Formula; Space group; Functional; Remark; Result
orthorhombic Rb2K2AlGa3H16; Fmmm, #69; PBEsol; -; "volume of the unit cell (96 atoms) 1159 Å³; volume per atom 12.08 Å³"
trigonal AlGeTe3; P-31m, #162; r²SCAN+rVV10; -; volume of the unit cell (10 atoms) 298.5 Å³
ilmenite TiNiO3; R-3; HSE06; not the ground state; volume of the unit cell (hexagonal axes, 30 atoms) 301.2 Å³
triclinic Bi2O3; P-1, #2; r²SCAN+D4; -; "volume of the unit cell 346.4 Å³; number of atoms in the cell 20"
TaSiC2; Pmm2; PET-OMAD-S (machine-learned potential); -; "volume of the unit cell 45.52 Å³; number of formula units Z 1"
Na2SrI4; C2/m; MS1; -; "volume of the unit cell 589.6 Å³; number of atoms in the cell 14"
orthorhombic Ti3Ru3Ir2PtSn3; Imm2, #44; r²SCAN+D3(BJ)-ATM; -; volume of the unit cell (Z = 2) 373.7 Å³
monoclinic Tl2ZnBr4; P21, #4; PBE; -; volume of the unit cell (Z = 2) 510.2 Å³
Co2FeMg; Fm-3m; EAM (force field); -; "volume of the unit cell 225.4 Å³; number of formula units Z 4"
cubic TiNb4Mo; F-43m, #216; AM05; -; "volume of the unit cell 429.7 Å³; number of formula units Z 4"
monoclinic Ga4AlAsSb4; Cm, #8; PET-OMat-S+D3(BJ) (machine-learned potential); -; "volume of the unit cell 551.9 Å³; number of formula units Z 2; volume per atom 27.60 Å³"
monoclinic AgCuAl2S2Te2; C2, #5; PBEsol; -; volume of the unit cell (16 atoms) 375.5 Å³
hexagonal Au4InBi; P-6m2, #187; PET-OMat-S (machine-learned potential); -; "volume of the unit cell 128.7 Å³; number of atoms in the cell 6"
monoclinic LaVMo2; P2/m, #10; PET-OMat-S (machine-learned potential); -; "volume of the unit cell 80.42 Å³; number of atoms in the cell 4"
trigonal La2PI2; P-3m1, #164; PBE+D3(BJ); -; volume of the unit cell (5 atoms) 171.1 Å³
tetragonal Rb2MoBr6; I4/mmm, #139; r2SCAN; -; volume of the unit cell (18 atoms) 597.4 Å³
orthorhombic Pd6PtIn2; Fmmm, #69; r2SCAN; -; volume of the unit cell (Z = 4) 575.3 Å³
monoclinic Li2CdSnTeSe3; Cm, #8; HSE06; -; volume of the unit cell (Z = 2) 443.3 Å³
trigonal Sn4HfGe3; P3m1, #156; SevenNet-l3i5 (machine-learned potential); -; volume of the unit cell (8 atoms) 239.4 Å³
monoclinic VPt; P21/m, #11; CHGNet 0.3.0 (machine-learned potential); -; "volume of the unit cell 57.15 Å³; number of formula units Z 2"
tetragonal MnFe6Co4Al; P4/nmm, #129; r2SCAN; -; volume of the unit cell (Z = 2) 276.0 Å³
hexagonal FeNi5; P-62m, #189; PBEsol; -; volume of the unit cell (6 atoms) 63.12 Å³
Cd4S3Te; Pmn21; r²SCAN+D4; -; "volume of the unit cell 436.1 Å³; number of formula units Z 2; volume per atom 27.26 Å³"
orthorhombic In2GaAl2As5; Imm2, #44; LDA; -; "volume of the unit cell 488.4 Å³; number of formula units Z 2"
rhombohedral InAlNAs; R3m, #160; MS2; -; "volume of the unit cell (hexagonal axes, Z = 3) 205.8 Å³; volume per atom 17.15 Å³"
orthorhombic LiFePO4; Pnma, #62; revPBE; -; volume of the unit cell (Z = 4) 308.3 Å³
rhombohedral RbK4AuAs2; R-3m, #166; r2SCAN; -; "volume of the unit cell (hexagonal axes, Z = 3) 778.7 Å³; volume per atom 32.45 Å³"
orthorhombic NaAsSe2; Pbca, #61; BEEF-vdW; -; "volume of the unit cell (Z = 16) 1811 Å³; volume per atom 28.30 Å³"
cubic Ba4Al6O12Te; I-43m, #217; r2SCAN; -; volume of the unit cell (Z = 2) 886.9 Å³
rhombohedral BePb3S2Te2; R3m, #160; HSEsol; -; volume of the unit cell (hexagonal axes, Z = 3) 773.2 Å³
Ni3Sb; I4/mmm; PET-OMat-S (machine-learned potential); -; "volume of the unit cell 206.3 Å³; number of formula units Z 4"
B2 TiNi; Pm-3m; PBE; -; "volume of the unit cell 27.22 Å³; number of atoms in the cell 2; volume per atom 13.61 Å³"